Formula	Symmetry	Case	Functional	Remark	Result
cubic ZrO2(110)/Li2ZrF6(10-10) stack	-	-	r2SCAN+rVV10 with HSE06 band edges	-	valence band step from Li2ZrF6 to ZrO2 3.89 eV; conduction band step from Li2ZrF6 to ZrO2 -0.10 eV
BeSnP2	I-42d, no. 122	-	HSE06	-	Nv*K* (electrons, HSE06) 3.9; me* (HSE06, lightest direction) 0.24 m₀; largest principal electron effective mass (HSE06) 2.44 m₀; smallest HSE06-calculated vertical energy difference between the electron band and the next band near the CB edge 0.12 eV; assured Nv*K* for electrons (HSE06) 3.9; assured m*_DOS,e (HSE06) 0.87 m₀
Fe2VGa	Fm-3m, no. 225	point defect v_{V}⁰, under vanadium-rich conditions	r²SCAN	ends as Fe on V's site beside a vacancy of Fe	formation energy without structural relaxation 2.21 eV; total moment difference (final − initial) 0.2 Bohr magnetons
largely disordered Sc3Cd on amorphous ZrO2 with 2 O/nm² between them	-	-	r²SCAN	a learned potential made the glass; this method failed its lab check	Φm,eff 3.418 eV
SrCoPd	P-3m1	-	r²SCAN	the magnetic order is undecided	largest site-resolved magnetic moment 1.98 Bohr magnetons; saturation magnetisation μ_0M_s 0.29 T; abs((N_↑ − N_↓)/(N_↑ + N_↓)) at EF 1 %; ferromagnetic stabilization energy relative to the lowest competing magnetic order 0.0 meV per magnetic atom
CrNi9Si2	P4/mmm, no. 123	-	r²SCAN	-	bare plasma frequency ωpl 2.24 eV; root mean square (RMS) electron velocity on the Fermi surface 1.81 ×10⁵ m/s; ρ0 × λ 20.6 ×10⁻¹⁶ Ω m²; smallest intraband plasma frequency 1.92 eV; ħω_p (max) 2.38 eV; ρ0λ along the best axis 18.3 ×10⁻¹⁶ Ω m²
Au4Bi3Sb	Pm-3m, no. 221	-	r2SCAN+rVV10	-	real dielectric function ε1(633 nm) -22; Im(ε) at 633 nm 28
CuSCN	P6_3mc, no. 186	point defect O_{N}, assuming phase equilibrium with the bulk decomposition products	r2SCAN with HSE06 band edges	-	formation energy at the VBM for charge state +1 0.78 eV; formation energy at the VBM for charge state 0 1.36 eV; formation energy at the VBM for charge state -1 2.91 eV